r²SCAN gives YZnGa2Al (I-4m2) a distance to the convex hull of 16 meV per atom, an energy of cohesion of 3.45 eV atom⁻¹, a D(EF) of 0.41 per eV per atom, a γ_bare of 4.80 mJ/(mol K²) and a density ρ of 5.80 g/cc.
r²SCAN predicts that Sr5Al5Ge (P-6m2, hexagonal) has a distance to the convex hull of 28 meV per atom, an energy of cohesion of 3.16 eV atom⁻¹, a D(EF) of 0.37 per eV per atom, a γ_bare of 9.7 mJ/(mol K²) and a density ρ of 3.48 g/cc.
r²SCAN+U predicts that Ca3BiMn4O12 (Pm) has a distance to the convex hull of 20 meV per atom, a D(EF) of 0.12 per eV per atom, a γ_bare of 5.8 mJ/(mol K²), a density ρ of 5.71 g/cc and an energy of formation including the spin-orbit interaction of -2.310 eV atom⁻¹.
r²SCAN gives Sc5Co2Te (I4/mcm, tetragonal) a distance to the convex hull of 52 meV per atom, an energy of cohesion of 4.43 eV atom⁻¹, a D(EF) of 0.67 per eV per atom, a γ_bare of 12.72 mJ/(mol K²), a density ρ of 4.90 g/cc and an energy of formation including the spin-orbit interaction of -0.445 eV atom⁻¹.
r²SCAN gives ZrZn11Ga (C2/m) a distance to the convex hull of 38 meV per atom, an energy of cohesion of 2.02 eV atom⁻¹, a D(EF) of 0.24 per eV per atom, a γ_bare of 7.3 mJ/(mol K²) and a density ρ of 7.63 g/cc.
r²SCAN predicts that YSc6Zr3 (P21/m) has a distance to the convex hull of 113 meV per atom, an energy of cohesion of 4.43 eV atom⁻¹, a D(EF) of 1.22 per eV per atom, a γ_bare of 28.7 mJ/(mol K²) and a density ρ of 4.15 g/cc.
r²SCAN+rVV10 predicts that Ta4VTe4 (Pbam) has a distance to the convex hull of 1 meV per atom, an energy of cohesion of 5.76 eV atom⁻¹, a D(EF) of 0.26 per eV per atom, a γ_bare of 5.58 mJ/(mol K²), a density ρ of 8.84 g/cc and an energy of formation including the spin-orbit interaction of -0.386 eV atom⁻¹.
r²SCAN gives Y2Ni4As3P (P-4m2, tetragonal) a distance to the convex hull of 77 meV per atom, an energy of cohesion of 4.78 eV atom⁻¹, a D(EF) of 0.32 per eV per atom, a γ_bare of 7.6 mJ/(mol K²) and a density ρ of 7.17 g/cc.
r²SCAN predicts that Ta2NbWCo2 (Fmm2, orthorhombic) has a distance to the convex hull of 74 meV per atom, an energy of cohesion of 6.71 eV atom⁻¹, a D(EF) of 0.79 per eV per atom, a γ_bare of 11.16 mJ/(mol K²), a density ρ of 13.99 g/cc and an energy of formation including the spin-orbit interaction of -0.089 eV atom⁻¹.
r²SCAN predicts that Y3Mg3CuAuZn (P-6) has a distance to the convex hull of 2 meV per atom, an energy of cohesion of 3.35 eV atom⁻¹, a D(EF) of 0.82 per eV per atom, a γ_bare of 17.28 mJ/(mol K²), a density ρ of 5.52 g/cc and an energy of formation including the spin-orbit interaction of -0.438 eV atom⁻¹.
r²SCAN predicts that Ca5Au2Sb (I4/mcm) has a distance to the convex hull of 27 meV per atom, an energy of cohesion of 3.32 eV atom⁻¹, a D(EF) of 0.48 per eV per atom, a γ_bare of 9.12 mJ/(mol K²), a density ρ of 5.15 g/cc and an energy of formation including the spin-orbit interaction of -0.858 eV atom⁻¹.
r²SCAN gives SrZrPt2Ga2 (P-3m1, trigonal) a distance to the convex hull of 6 meV per atom, an energy of cohesion of 5.08 eV atom⁻¹, a D(EF) of 0.63 per eV per atom, a γ_bare of 8.94 mJ/(mol K²), a density ρ of 9.40 g/cc and an energy of formation including the spin-orbit interaction of -0.987 eV atom⁻¹.
r²SCAN gives Yb4Cu2Sn5 (Pmmn, orthorhombic) a distance to the convex hull of 0.0 meV per atom, an energy of cohesion of 3.52 eV atom⁻¹, a D(EF) of 1.01 per eV per atom, a γ_bare of 26.1 mJ/(mol K²), a density ρ of 8.76 g/cc and an energy of formation including the spin-orbit interaction of -0.599 eV atom⁻¹.
r²SCAN gives Sc3Ru (Pnma, orthorhombic) a distance to the convex hull of 12 meV per atom, an energy of cohesion of 4.97 eV atom⁻¹, a D(EF) of 0.68 per eV per atom, a γ_bare of 6.44 mJ/(mol K²) and a density ρ of 4.62 g/cc.
r²SCAN predicts that LaHf2Fe9 (R-3m, rhombohedral) has a distance to the convex hull of 66 meV per atom, an energy of cohesion of 4.95 eV atom⁻¹, a D(EF) of 0.52 per eV per atom, a γ_bare of 14.6 mJ/(mol K²), a density ρ of 9.29 g/cc and an energy of formation including the spin-orbit interaction of -0.069 eV atom⁻¹.
r²SCAN+rVV10 predicts that Tl3Mn2NpSe6 (C2/m, monoclinic) has a distance to the convex hull of 13 meV per atom, an energy of cohesion of 3.83 eV atom⁻¹, a D(EF) of 0.31 per eV per atom, a γ_bare of 8.8 mJ/(mol K²), a density ρ of 7.74 g/cc and an energy of formation including the spin-orbit interaction of -0.867 eV atom⁻¹.
r²SCAN gives LuNiAl2 (Cmcm, orthorhombic) a distance to the convex hull of 0.0 meV per atom, an energy of cohesion of 4.72 eV atom⁻¹, a D(EF) of 0.37 per eV per atom, a γ_bare of 3.48 mJ/(mol K²) and a density ρ of 7.13 g/cc.
r²SCAN gives Pd5Pt4Ag (P4/mmm, tetragonal) a distance to the convex hull of 16 meV per atom, an energy of cohesion of 4.64 eV atom⁻¹, a D(EF) of 1.33 per eV per atom, a γ_bare of 31.5 mJ/(mol K²), a density ρ of 15.46 g/cc and an energy of formation including the spin-orbit interaction of -0.042 eV atom⁻¹.
r²SCAN predicts that SrIrPdGe2 (I-4m2, tetragonal) has a distance to the convex hull of 46 meV per atom, an energy of cohesion of 4.84 eV atom⁻¹, a D(EF) of 0.58 per eV per atom, a γ_bare of 6.85 mJ/(mol K²), a density ρ of 9.07 g/cc and an energy of formation including the spin-orbit interaction of -0.676 eV atom⁻¹.
r²SCAN gives HfCu2Zn (P63/mmc, hexagonal) a distance to the convex hull of 9 meV per atom, an energy of cohesion of 4.11 eV atom⁻¹, a D(EF) of 0.46 per eV per atom, a γ_bare of 4.36 mJ/(mol K²), a density ρ of 10.43 g/cc and an energy of formation including the spin-orbit interaction of -0.206 eV atom⁻¹.
r²SCAN gives LaCrB4 (Pbam) a distance to the convex hull of 39 meV per atom, an energy of cohesion of 5.86 eV atom⁻¹, a D(EF) of 0.05 per eV per atom, a γ_bare of 0.72 mJ/(mol K²) and a density ρ of 5.89 g/cc.
r²SCAN gives Sr2CaIr (Pnma) a distance to the convex hull of 37 meV per atom, an energy of cohesion of 3.42 eV atom⁻¹, a D(EF) of 0.48 per eV per atom, a γ_bare of 4.56 mJ/(mol K²), a density ρ of 5.03 g/cc and an energy of formation including the spin-orbit interaction of -0.197 eV atom⁻¹.
r²SCAN gives Y8RuPd2 (C2/m, monoclinic) a distance to the convex hull of 51 meV per atom, an energy of cohesion of 4.72 eV atom⁻¹, a D(EF) of 0.95 per eV per atom, a γ_bare of 24.5 mJ/(mol K²) and a density ρ of 5.93 g/cc.
r²SCAN predicts that Mn2Pd3Pt3 (Pmmm, orthorhombic) has a distance to the convex hull of 0.0 meV per atom, an energy of cohesion of 4.92 eV atom⁻¹, a D(EF) of 0.87 per eV per atom, a γ_bare of 16.48 mJ/(mol K²), a density ρ of 14.15 g/cc and an energy of formation including the spin-orbit interaction of -0.429 eV atom⁻¹.